Computed values

| Formula | Symmetry | Case | Functional | Remark | Result |
|---|---|---|---|---|---|
| CeLi3Sb2 | P-3m1 | - | B1WC | - | largest local spin magnetic moment μ_spin 0.986 μB |
| ZrPbO3 | Pbam | Sn substitutional on O | r2SCAN, against HSE06's band edges | - | photon energy ħω_max at the maximum of the defect emission band 1.74 eV; classical capture barrier height in the configuration coordinate diagram 0.87 eV |
| wurtzite-stannite CdCu2SiS4 | - | Br at an interstitial site | the study of a defect (r2SCAN, against HSE06's band edges) | - | defect formation energy at mid-gap under the most favorable growth conditions 3.72 eV; interstitial formation energy at mid-gap (elemental reference) 2.64 eV |
| WBe3N4 | I-42m | - | DFT (r2SCAN) | - | calculated density 6.18 g/cm^3; energy above the convex hull of competing phases 16 meV/atom; cohesive energy Ec 5.76 eV/atom |
| Zn5YBa4 | P4/mmm | - | DFT (r2SCAN) | - | density of electronic states at εF 0.72 per eV per atom |
| SnNi4La | Cmmm | - | DFT (r2SCAN) | - | bulk modulus B 132 GPa |
| InZn8Mg3 | P3m1 | - | DFT (r2SCAN) | - | absorptive part of the interband relative permittivity at 3 eV 9.1; absorptive part of the interband relative permittivity at 5 eV 1.6 |
| Co2FeAl(110) on top of AlGaAs2(100) [zincblende (110)] | - | - | r2SCAN+rVV10 | this method failed a lab check: work of separation | ideal work of separation 2.48 J/m² |
| CoLiRbSe2 | I-4m2 | - | hybrid DFT (HSE06) | not the ground state | net magnetization 0.60 μB/atom |
| CoNi3F8 | C222 | - | r2SCAN+U shifted to the HSE06 gap | - | refractive index na at 589 nm 1.51; refractive index nb at 589 nm 1.53; real part of the refractive index for E ∥ c at 589 nm 1.55 |
| ordered Cs2Hg0.5Cd0.5As0.5P0.5 | R3m | - | DFT (r2SCAN) | - | calculated density 4.71 g/cm^3; energy above the convex hull of competing phases 40 meV/atom; cohesive energy Ec 1.76 eV/atom |
| CaAg2Te2 | P-3m1 | - | r2SCAN and r2SCAN+rVV10 | - | static εr 13.6 |